Simulation summary

formula & space group & system & functional & result \\
\hline
Cs$_4$Fe$_3$AuAl$_3$H$_{18}$ & P$\bar{1}$, #2 & (1$\bar{4}$0) facet, no spin & r2SCAN+rVV10 & surface energy 0.24 J/m2 \\
Gd3CuO6 & P-1 & - & SevenNet-0+D3(BJ) (machine-learned potential) & lowest optical phonon at the zone centre (negative if imaginary) 71.11 cm⁻¹ \\
In$_3$AlSb$_4$ & P$\bar{4}$3m, #215 & (110) facet, InAlSb$_2$ termination above In$_2$Sb$_2$, from the bulk band edges & HSE06 hybrid DFT & surface electron affinity 4.14 eV \\
WFeNi$_{14}$ & P4/mmm, #123 & - & r2SCAN meta-GGA & sizes of spin moments (with spin-orbit coupling, Fe) 3.29 μB; net spin moment (with spin-orbit coupling) 10.68 μB per formula unit \\
C$_7$H$_6$CuN$_5$ & P2$_1$, #4 & - & r2SCAN+rVV10 shifted to the HSE06 gap & refractive index at 589 nm (at 31° from c) 1.82; refractive index at 589 nm (along b) 1.91; refractive index at 589 nm (at 55° from a) 1.95 \\
La$_6$GeSb$_5$ & C2/m, #12 & - & r2SCAN+rVV10 & elastic constant (C46) 19.4 GPa \\
Sc2CoNi & Fm-3m & - & r2SCAN meta-GGA & unscreened plasma energy of free electrons 4.90 eV; lowest plasmon 13.56 eV; plasmonic quality −ε1/ε2 at 633 nm 0.04; sunlight absorbed by an opaque piece 48 %; daylight through a 10 nm film 35 %; mean interband ε2 from 800 to 2500 nm 15 \\
MgHgZn$_2$Se$_4$ & I$\bar{4}$2m, #121 & - & HSE06 hybrid DFT & mean electron mass 0.14 m_e \\